Within r²SCAN, an In atom occupying a Ge lattice site (In(Ge)) in a sheet of SnGeTe3 (1 in 6) is found to have a WF of 4.99 eV.